AgCr3O8 (C2/m, no. 12), temp. 300 K; r2SCAN+U; lattice thermal conductivity κL of an individual 100 nm crystallite along the a axis: 2.2 W/(m·K); lattice thermal conductivity κL of an individual 100 nm crystallite along the b axis: 3.3 W/(m·K); lattice thermal conductivity κL of an individual 100 nm crystallite along the c axis: 1.3 W/(m·K)
apatite-type Ba2La3Si3O12F, temp. 300 K; r2SCAN; lattice thermal conductivity κL of an individual 100 nm crystallite along the a axis: 1.7 W/(m·K); lattice thermal conductivity κL of an individual 100 nm crystallite along the b axis: 1.7 W/(m·K); lattice thermal conductivity κL of an individual 100 nm crystallite along the c axis: 1.9 W/(m·K)
Cs3TaSe4 (Pnma, no. 62), temp. 300 K; r2SCAN+rVV10; lattice thermal conductivity κL of an individual 100 nm crystallite along the a axis: 0.21 W/(m·K); lattice thermal conductivity κL of an individual 100 nm crystallite along the b axis: 0.24 W/(m·K); lattice thermal conductivity κL of an individual 100 nm crystallite along the c axis: 0.20 W/(m·K)
LaSeF (P-6m2, no. 187), temp. 300 K; r2SCAN; lattice thermal conductivity κL of an individual 100 nm crystallite along the a axis: 5.4 W/(m·K); lattice thermal conductivity κL of an individual 100 nm crystallite along the b axis: 5.4 W/(m·K); lattice thermal conductivity κL of an individual 100 nm crystallite along the c axis: 5.1 W/(m·K)
Bi2OSe2 (Cmc21), at 300 K; r2SCAN+rVV10; lattice thermal conductivity κL of an individual 100 nm crystallite along the a axis: 1.2 W/(m·K); lattice thermal conductivity κL of an individual 100 nm crystallite along the b axis: 0.55 W/(m·K); lattice thermal conductivity κL of an individual 100 nm crystallite along the c axis: 0.53 W/(m·K)
CoSO4 (Pnma, no. 62), temp. 300 K; r2SCAN+U; lattice thermal conductivity κL of an individual 100 nm crystallite along the a axis: 2.6 W/(m·K); lattice thermal conductivity κL of an individual 100 nm crystallite along the b axis: 2.4 W/(m·K); lattice thermal conductivity κL of an individual 100 nm crystallite along the c axis: 2.1 W/(m·K)
Cd2SnSiAs4 (I-42m), at 600 K; r2SCAN+rVV10; lattice thermal conductivity κL of an individual 100 nm crystallite along the a axis: 1.9 W/(m·K); lattice thermal conductivity κL of an individual 100 nm crystallite along the b axis: 1.9 W/(m·K); lattice thermal conductivity κL of an individual 100 nm crystallite along the c axis: 1.1 W/(m·K)
Rb4Mg3H10 (Cmce, no. 64), temp. 300 K; r2SCAN; lattice thermal conductivity κL of an individual 100 nm crystallite along the a axis: 1.8 W/(m·K); lattice thermal conductivity κL of an individual 100 nm crystallite along the b axis: 1.0 W/(m·K); lattice thermal conductivity κL of an individual 100 nm crystallite along the c axis: 1.1 W/(m·K)
Sr2CuO2I2 (I4/mmm), at 300 K; r2SCAN+rVV10; lattice thermal conductivity κL of an individual 100 nm crystallite along the a axis: 3.5 W/(m·K); lattice thermal conductivity κL of an individual 100 nm crystallite along the b axis: 3.5 W/(m·K); lattice thermal conductivity κL of an individual 100 nm crystallite along the c axis: 0.37 W/(m·K)
ZnTeO4 (C2/c), at 600 K; r2SCAN; lattice thermal conductivity κL of an individual 100 nm crystallite along the a axis: 2.8 W/(m·K); lattice thermal conductivity κL of an individual 100 nm crystallite along the b axis: 1.7 W/(m·K); lattice thermal conductivity κL of an individual 100 nm crystallite along the c axis: 3.5 W/(m·K)
TlHoSe2 (R-3m), at 300 K; r2SCAN+rVV10; lattice thermal conductivity κL of an individual 100 nm crystallite along the a axis: 1.4 W/(m·K); lattice thermal conductivity κL of an individual 100 nm crystallite along the b axis: 1.4 W/(m·K); lattice thermal conductivity κL of an individual 100 nm crystallite along the c axis: 0.85 W/(m·K)
LaCuW2O8 (P-1), at 300 K; r2SCAN; lattice thermal conductivity κL of an individual 100 nm crystallite along the a axis: 1.5 W/(m·K); lattice thermal conductivity κL of an individual 100 nm crystallite along the b axis: 1.4 W/(m·K); lattice thermal conductivity κL of an individual 100 nm crystallite along the c axis: 1.2 W/(m·K)
6H-TlNiF3, temp. 300 K; r2SCAN+U; lattice thermal conductivity κL of an individual 100 nm crystallite along the a axis: 1.2 W/(m·K); lattice thermal conductivity κL of an individual 100 nm crystallite along the b axis: 1.2 W/(m·K); lattice thermal conductivity κL of an individual 100 nm crystallite along the c axis: 1.5 W/(m·K)
FeIn2TeSe3 (P1, no. 1), temp. 600 K; r2SCAN+rVV10; lattice thermal conductivity κL of an individual 100 nm crystallite along the a axis: 1.0 W/(m·K); lattice thermal conductivity κL of an individual 100 nm crystallite along the b axis: 1.1 W/(m·K); lattice thermal conductivity κL of an individual 100 nm crystallite along the c axis: 1.3 W/(m·K)
CdBeS2 (Pna21, no. 33), temp. 600 K; r2SCAN; lattice thermal conductivity κL of an individual 100 nm crystallite along the a axis: 1.7 W/(m·K); lattice thermal conductivity κL of an individual 100 nm crystallite along the b axis: 1.9 W/(m·K); lattice thermal conductivity κL of an individual 100 nm crystallite along the c axis: 1.9 W/(m·K)
MgWO4 (P2/c, no. 13), temp. 600 K; r2SCAN; lattice thermal conductivity κL of an individual 100 nm crystallite along the a axis: 3.2 W/(m·K); lattice thermal conductivity κL of an individual 100 nm crystallite along the b axis: 2.5 W/(m·K); lattice thermal conductivity κL of an individual 100 nm crystallite along the c axis: 2.8 W/(m·K)
tetragonal spinel LiZnNbO4, temp. 300 K; r2SCAN; lattice thermal conductivity κL of an individual 100 nm crystallite along the a axis: 3.0 W/(m·K); lattice thermal conductivity κL of an individual 100 nm crystallite along the b axis: 3.0 W/(m·K); lattice thermal conductivity κL of an individual 100 nm crystallite along the c axis: 3.2 W/(m·K)
Ca2MgO3 (P-3m1, no. 164), temp. 600 K; r2SCAN; lattice thermal conductivity κL of an individual 100 nm crystallite along the a axis: 4.3 W/(m·K); lattice thermal conductivity κL of an individual 100 nm crystallite along the b axis: 4.3 W/(m·K); lattice thermal conductivity κL of an individual 100 nm crystallite along the c axis: 4.7 W/(m·K)
KTbGeS4 (P21), at 300 K; r2SCAN+rVV10; lattice thermal conductivity κL of an individual 100 nm crystallite along the a axis: 1.2 W/(m·K); lattice thermal conductivity κL of an individual 100 nm crystallite along the b axis: 1.1 W/(m·K); lattice thermal conductivity κL of an individual 100 nm crystallite along the c axis: 0.53 W/(m·K)
Cd2Ge2AsP3 (C2), at 600 K; r2SCAN; lattice thermal conductivity κL of an individual 100 nm crystallite along the a axis: 2.1 W/(m·K); lattice thermal conductivity κL of an individual 100 nm crystallite along the b axis: 2.2 W/(m·K); lattice thermal conductivity κL of an individual 100 nm crystallite along the c axis: 2.3 W/(m·K)
Ca3GaP3 (Cmce, no. 64), temp. 300 K; r2SCAN; lattice thermal conductivity κL of an individual 100 nm crystallite along the a axis: 1.7 W/(m·K); lattice thermal conductivity κL of an individual 100 nm crystallite along the b axis: 1.9 W/(m·K); lattice thermal conductivity κL of an individual 100 nm crystallite along the c axis: 1.9 W/(m·K)
SrNi2TeO6 (R3, no. 146), temp. 300 K; r2SCAN+U; lattice thermal conductivity κL of an individual 100 nm crystallite along the a axis: 2.9 W/(m·K); lattice thermal conductivity κL of an individual 100 nm crystallite along the b axis: 2.9 W/(m·K); lattice thermal conductivity κL of an individual 100 nm crystallite along the c axis: 2.8 W/(m·K)
Ga2SiSe (I-42d, no. 122), temp. 600 K; r2SCAN; lattice thermal conductivity κL of an individual 100 nm crystallite along the a axis: 3.4 W/(m·K); lattice thermal conductivity κL of an individual 100 nm crystallite along the b axis: 3.4 W/(m·K); lattice thermal conductivity κL of an individual 100 nm crystallite along the c axis: 3.0 W/(m·K)
BaIn2Te4 (Cccm, no. 66), temp. 600 K; r2SCAN+rVV10; lattice thermal conductivity κL of an individual 100 nm crystallite along the a axis: 0.79 W/(m·K); lattice thermal conductivity κL of an individual 100 nm crystallite along the b axis: 0.52 W/(m·K); lattice thermal conductivity κL of an individual 100 nm crystallite along the c axis: 0.48 W/(m·K)
CrSnSbO6 (P42nm, no. 102), temp. 600 K; r2SCAN+U; lattice thermal conductivity κL of an individual 100 nm crystallite along the a axis: 8.8 W/(m·K); lattice thermal conductivity κL of an individual 100 nm crystallite along the b axis: 8.8 W/(m·K); lattice thermal conductivity κL of an individual 100 nm crystallite along the c axis: 9.1 W/(m·K)
Ba2CaCuGa2F14 (C2/c, no. 15), temp. 300 K; r2SCAN; lattice thermal conductivity κL of an individual 100 nm crystallite along the a axis: 0.94 W/(m·K); lattice thermal conductivity κL of an individual 100 nm crystallite along the b axis: 1.3 W/(m·K); lattice thermal conductivity κL of an individual 100 nm crystallite along the c axis: 1.1 W/(m·K)
SrBiO2I (Cmcm, no. 63), temp. 600 K; r2SCAN; lattice thermal conductivity κL of an individual 100 nm crystallite along the a axis: 1.5 W/(m·K); lattice thermal conductivity κL of an individual 100 nm crystallite along the b axis: 0.45 W/(m·K); lattice thermal conductivity κL of an individual 100 nm crystallite along the c axis: 2.2 W/(m·K)
KTb2CuS4 (Cmcm, no. 63), temp. 300 K; r2SCAN; lattice thermal conductivity κL of an individual 100 nm crystallite along the a axis: 3.4 W/(m·K); lattice thermal conductivity κL of an individual 100 nm crystallite along the b axis: 1.2 W/(m·K); lattice thermal conductivity κL of an individual 100 nm crystallite along the c axis: 1.6 W/(m·K)
RhAsS (Pca21, no. 29), temp. 300 K; r2SCAN; lattice thermal conductivity κL of an individual 100 nm crystallite along the a axis: 13 W/(m·K); lattice thermal conductivity κL of an individual 100 nm crystallite along the b axis: 11 W/(m·K); lattice thermal conductivity κL of an individual 100 nm crystallite along the c axis: 15 W/(m·K)
La2B4O9 (P-1, no. 2), temp. 600 K; r2SCAN; lattice thermal conductivity κL of an individual 100 nm crystallite along the a axis: 2.9 W/(m·K); lattice thermal conductivity κL of an individual 100 nm crystallite along the b axis: 2.2 W/(m·K); lattice thermal conductivity κL of an individual 100 nm crystallite along the c axis: 2.4 W/(m·K)
IrTe6I3 (R-3c, no. 167), temp. 300 K; r2SCAN+rVV10; lattice thermal conductivity κL of an individual 100 nm crystallite along the a axis: 0.39 W/(m·K); lattice thermal conductivity κL of an individual 100 nm crystallite along the b axis: 0.39 W/(m·K); lattice thermal conductivity κL of an individual 100 nm crystallite along the c axis: 1.7 W/(m·K)
La6Cu6O17 (P312, no. 149), temp. 300 K; r2SCAN (remark: metallic, and in good metals electrons carry most of the heat; the lattice part leaves out scattering by electrons, so may be too high); lattice thermal conductivity κL of an individual 100 nm crystallite along the a axis: 1.3 W/(m·K); lattice thermal conductivity κL of an individual 100 nm crystallite along the b axis: 1.3 W/(m·K); lattice thermal conductivity κL of an individual 100 nm crystallite along the c axis: 1.3 W/(m·K)